At the r2SCAN level, Ta₃VRu₄ (Pmmm) shows a magnitude of the spin contribution to the vanadium magnetic moment in the presence of SOC of 1.74 μB. At the PBEsol+DMFT level, CoPt2Ni (P2/m) (+2.4% biaxial strain in the (001) plane, other dimensions held) shows a maximum PM-phase persistent d-shell moment of 1.787 μB and a largest instantaneous d-shell magnetic moment of 1.957 μB. According to r2SCAN, chalcopyrite AgGaS₂ (I4̄2d) has a mean Bader basin volume V_Bader of Ag of 21.8 Å3, a mean Bader basin volume V_Bader of Ga of 12.5 Å3 and a mean Bader basin volume V_Bader of S of 25.9 Å3. According to r2SCAN, Ca₇H₁₂Cl₂ (P6̄) has a maximum longitudinal piezoelectric coefficient e33* of 0.18 C/m², a largest longitudinal piezoelectric modulus d of 2.5 pC/N, a highest piezoelectric d constant for shear deformation of 5.0 pC/N, a hydrostatic piezoelectric strain coefficient (magnitude) of 0.0 pC/N, an effective g33 along the optimum direction of 26.9 mV m/N and a square of the maximum thickness-mode electromechanical coupling factor of 0.4 %. At the r2SCAN+rVV10 level, a vertical MoSeTe/WTeS heterostructure of monolayers shows an Eb of 18.0 meV Å⁻², an interface spacing of 3.62 Å and an interfacial dipole of -0.140 eV. At the PBEsol level, KBiTe₂ (R3m) (3 GPa) (remark: without LO-TO splitting) shows a highest Γ-point phonon frequency of 149 cm⁻¹. At the r2SCAN+U level, MgNbMoO₆ (P4₂nm) shows a mean Bader basin volume V_Bader of Mg of 4.7 Å3, a mean Bader basin volume V_Bader of Nb of 9.0 Å3, a mean Bader basin volume V_Bader of Mo of 9.4 Å3 and a mean Bader basin volume V_Bader of O of 13.0 Å3. According to r2SCAN+rVV10, SrCaAgBi (F-43m) has a vib. free energy (50 K) of 15 meV per atom, a vib. free energy (100 K) of 5 meV per atom, a vib. free energy (200 K) of -28 meV per atom, a vib. free energy (298 K) of -74 meV per atom, a vib. free energy (600 K) of -258 meV per atom and a vib. free energy (1000 K) of -562 meV per atom. According to r2SCAN+rVV10, Cs₃CeAc₃Te₈ (R3̄m) has a mean Bader basin volume V_Bader of Cs of 41.3 Å3, a mean Bader basin volume V_Bader of Ce of 21.8 Å3, a mean Bader basin volume V_Bader of Ac of 27.9 Å3 and a mean Bader basin volume V_Bader of Te of 54.4 Å3. According to r2SCAN+rVV10, C₉H₁₃N₄NdO₉ (P1̄) (remark: 4f levels left out) has a ∂Eg/∂p of -40.9 meV/GPa, a theoretical bandgap volume deformation potential αV of 1.22 eV, a theoretical direct band gap deformation potential ∂Eg,dir/∂ln V of 0.99 eV and a bulk modulus of elasticity of 29.8 GPa. According to r2SCAN, Y₆Zn₅Al (Cmmm) has a worst-axis ρ0λ of 17.7 ×10⁻¹⁶ Ω m². According to r2SCAN, Am₂ReO₅ (I4/m) has a distance to the convex hull of 0.0 meV per atom, an E_coh per atom of 6.03 eV/atom, a crystallographic density Dx of 11.21 g/cc and a ΔHf (incl. SOC) of -2.764 eV/atom.